Computed values

According to PBEsol, GaGe$_{2}$Sb (I$\bar{4}$2d) (at 4.5 GPa) (remark: doubtful: the gap is so narrow that the bands may be crossed or inverted) has a calculated band gap of 0.04 eV. At the r2SCAN level, YNi$_{4}$Ga$_{2}$Al (R$\bar{3}$m) shows a volume of 14.2 Å³ per atom. According to r2SCAN, Na3BiMg2O6 (C2/m) has a volume of 11.5 Å³ per atom. At the r2SCAN+rVV10 level, ZnInAsTe (R3m) shows a density of 5.63 g/cm³, an energy above competing phases of 10 meV/atom and a cohesive energy of 2.90 eV/atom. At the r2SCAN level, SrCa$_{2}$SbN (P4/mmm) (600 K) shows a median free path (heat carriers) of 3.3 nm, a median speed (heat carriers) of 2.7 km/s and a median lifetime (heat carriers) of 1.9 ps. At the r2SCAN level, ScIn$_{2}$S$_{4}$ (Imma) shows a plasma frequency of 2.90 eV, a rms Fermi velocity of 4.38 ×10⁵ m/s, a resistivity times mean free path of 26.1 ×10⁻¹⁶ Ω m², a lowest plasma frequency of 2.87 eV, a highest plasma frequency of 2.96 eV and a resistivity times mean free path along best axis of 25.0 ×10⁻¹⁶ Ω m². According to r2SCAN with spin–orbit coupling, Ba$_{2}$PtO$_{4}$ (I4$_{1}$/acd) has a valence spin splitting of 0.00 meV, a valence spin splitting coefficient α of 0.00 eV Å, a conduction spin splitting of 0.00 meV and a conduction spin splitting coefficient α of 0.00 eV Å. According to r2SCAN+rVV10 with HSE06 band edges, the hafnium digermanide (010) (Cmcm)/strontium oxide (100) (Fm$\bar{3}$m) interface (remark: this method failed a lab check: a barrier's change between two metals on one substrate) has an electron barrier of 0.608 eV and a hole barrier of 4.17 eV. According to HSE06, Sr4Ga6O13 (I-43m) has a calculated least direct gap of 4.36 eV, a calculated band gap with spin-orbit coupling of 4.31 eV, a density of 4.07 g/cm³ and an energy above competing phases of 49 meV/atom. At the r2SCAN level, LaMgAg2Au4 (R-3m) shows an energy of formation of -0.46 eV per atom. According to HSE06, SnGeO$_{3}$ (Cmcm) has a calculated band gap of 1.12 eV. According to r2SCAN+U, W$_{5}$TeO$_{18}$ (P$\bar{3}$) has a density of 7.27 g/cm³ and an energy above competing phases of 27 meV/atom. According to r2SCAN, the (001) facet of Mn$_{3}$Pt (P$\bar{4}$m2) (Mn termination above Mn) has a work function of 4.51 eV. At the r2SCAN level, a largely disordered Be$_{3}$Sc gate on amorphous zirconia, with 7 interfacial O atoms per nm² (remark: a learned potential made the glass; this method failed its lab check) shows an effective work function of 3.564 eV. At the r2SCAN level, Ag$_{2}$AuAl (P4/nmm) shows an electrons per atom (filled shells, Ag 4d) of 9.8, a band centre from the Fermi level (filled shells, Ag 4d) of -5.04 eV, an electrons per atom (filled shells, Au 5d) of 9.6, a band centre from the Fermi level (filled shells, Au 5d) of -5.58 eV, an electrons per atom (filled shells, Al 3p) of 2.5 and a band centre from the Fermi level (filled shells, Al 3p) of -4.62 eV. According to PET-OMat-S+D3(BJ) (machine-learned potential), MgAl$_{2}$SnO$_{6}$ (P$\bar{3}$m1) has a lowest optical phonon at the zone centre (negative if imaginary) of -91.02 cm⁻¹.